Task: estimate the PET-OMat-S (machine-learned potential) result for hexagonal lanthanum sesquioxide.
Answer: conventional cell volume (Z = 1) 82.96 Å³ and volume per atom 16.59 Å³

Q: What does BEEF-vdW give for cobalt disulphide (Pa-3)?
A: The unit cell volume is 172.0 Å³, the number of atoms in the cell is 12 and the volume per atom is 14.33 Å³.

Q: What does LAK give for zinc-blende GaSb (F-43m)?
A: The unit-cell volume (Z = 4) is 245.0 Å³.

Task: estimate the PBEsol result for PtNi2 (P-3m1).
Answer: conventional cell volume 36.83 Å³ and number of formula units Z 1

Q: What does PET-OMat-S (machine-learned potential) give for Zr4Al2CN (P-31m)?
A: The unit-cell volume (Z = 3) is 407.9 Å³ and the volume per atom is 17.00 Å³.

Task: estimate the SevenNet-0 (machine-learned potential) result for Li3PSe3S (Cm).
Answer: unit-cell volume (16 atoms) 367.0 Å³ and volume per atom 22.94 Å³

Q: What does r2SCAN give for silver lead diphosphate (P-1)?
A: The unit cell volume (24 atoms) is 334.3 Å³.

Task: estimate the PET-OMat-S (machine-learned potential) result for RhCoNi2Ag2 (P1).
Answer: unit-cell volume (6 atoms) 82.64 Å³

Task: estimate the r2SCAN+rVV10 result for GeMoO5 (P-1).
Answer: conventional cell volume (Z = 10) 750.4 Å³ and volume per atom 10.72 Å³

Task: estimate the rev-vdW-DF2 result for SnC2N2Se2 (P-1).
Answer: cell volume 296.5 Å³ and number of atoms in the cell 14

Q: What does r2SCAN give for Cu2O(SeO4) (C2/m)?
A: The cell volume (Z = 4) is 404.2 Å³.

Q: What does r2SCAN+U give for BaLaCuTiO6 (P4/mmm)?
A: The volume of the unit cell is 244.8 Å³ and the number of formula units Z is 2.